At the PET-OMat-S (machine-learned potential) level, chalcopyrite AuInTe2 (lattice fixed to that of AgInTe2) shows a min. optical phonon freq. at Γ (imag. as negative) of 13.38 cm-1.

According to r²SCAN, ordered SnS0.25Se0.25Te0.5 (R3m, rhombohedral) ((11-20)-plane biaxial strain: +1.2%) has a min. optical phonon freq. at Γ (imag. as negative) of 26.66 cm-1.

According to r²SCAN, BrCaCl5MgTl2 (P1, triclinic) (3 GPa) has a min. optical phonon freq. at Γ (imag. as negative) of 34.50 cm-1, an average ε_∞ of 3.653 and a polarization-averaged long-wavelength refractive index of 1.911.

At the GGA-PBEsol level, MnCoAl (I4mm) shows a min. optical phonon freq. at Γ (imag. as negative) of 238.1 cm-1.

According to GGA-PBEsol, CaMgO2 (R-3m, rhombohedral) has a min. optical phonon freq. at Γ (imag. as negative) of 207.9 cm-1, an average ε_∞ of 3.684, a polarization-averaged long-wavelength refractive index of 1.919 and a birefringence Δn (n_e − n_o) of -0.005.

According to r²SCAN, rocksalt calcium oxide ((111)-plane biaxial strain: -1%) has a min. optical phonon freq. at Γ (imag. as negative) of 301.2 cm-1.

According to PET-OMAD-S (machine-learned potential), HgPbSn2Te4 (P2/m) has a min. optical phonon freq. at Γ (imag. as negative) of 22.06 cm-1.

At the PET-MAD-S 1.6 (machine-learned potential) level, Nb6CN5 (P-31m) shows a min. optical phonon freq. at Γ (imag. as negative) of 173.5 cm-1.

At the HSE level, Ni2P (I4/mcm) (at 8 GPa) shows a min. optical phonon freq. at Γ (imag. as negative) of 16.07 cm-1.

At the GGA-PBEsol level, S3ScY (R3c, rhombohedral) shows a min. optical phonon freq. at Γ (imag. as negative) of 90.83 cm-1, an average ε_∞ of 7.592, a polarization-averaged long-wavelength refractive index of 2.755 and a birefringence Δn (n_e − n_o) of 0.001.

According to r2SCAN+D3(BJ)-ATM, TlNbO4 (Pnc2) (on the lattice of InNbO4) has a min. optical phonon freq. at Γ (imag. as negative) of 82.93 cm-1, an average ε_∞ of 5.626 and a polarization-averaged long-wavelength refractive index of 2.372.

At the r²SCAN level, ordered Sc0.4Ga0.6N (Imm2, orthorhombic) shows a min. optical phonon freq. at Γ (imag. as negative) of 119.2 cm-1, a mean κ_lat (T = 300 K) of 51.63 W/(m·K) and an average lattice thermal conductivity of the isotopically pure crystal at 300 K of 53.79 W/(m·K).

At the PET-OMat-S (machine-learned potential) level, GaNbRu3Ti (Amm2, orthorhombic) (+3% uniaxial deformation along [001], cell otherwise fixed) shows a min. optical phonon freq. at Γ (imag. as negative) of 110.0 cm-1.

According to SevenNet-0+D3(BJ) (machine-learned potential), AsF4O4Sb3 (P1, triclinic) has a min. optical phonon freq. at Γ (imag. as negative) of 67.46 cm-1.

According to GGA-PBEsol, In2Se (indium(I) selenide) (R-3m, rhombohedral) has a min. optical phonon freq. at Γ (imag. as negative) of 50.27 cm-1.

According to GGA-PBEsol, Cu3Nb2 (Immm, orthorhombic) (lattice fixed to that of Nb2Pd3) has a min. optical phonon freq. at Γ (imag. as negative) of 46.70 cm-1.

According to r²SCAN, LaAuS2 (C2/m) has a min. optical phonon freq. at Γ (imag. as negative) of 56.57 cm-1, an average ε_∞ of 5.837 and a polarization-averaged long-wavelength refractive index of 2.416.

According to PET-OMat-S (machine-learned potential), Nb7Ir (I4/mmm) has a min. optical phonon freq. at Γ (imag. as negative) of 113.7 cm-1.

At the HSE level, NiAl (nickel monoaluminide) (Pmmn, orthorhombic) shows a min. optical phonon freq. at Γ (imag. as negative) of 103.7 cm-1.

At the PET-OMat-S (machine-learned potential) level, Cu2NiSn4 (R-3m, rhombohedral) shows a min. optical phonon freq. at Γ (imag. as negative) of 58.03 cm-1.

According to HSE03, Co2NbPt (Fm-3m, cubic) has a min. optical phonon freq. at Γ (imag. as negative) of 148.7 cm-1.

At the HSE level, GaTiZnZr (I-4m2, tetragonal) shows a min. optical phonon freq. at Γ (imag. as negative) of 158.3 cm-1.

According to HSE, Cl6InLi2Na (R3, rhombohedral) has a min. optical phonon freq. at Γ (imag. as negative) of 77.91 cm-1.

According to GGA-PBEsol, BaAgAuF6 (C2) (+4.5% shear strain between [001] and [010]) has a min. optical phonon freq. at Γ (imag. as negative) of 47.93 cm-1.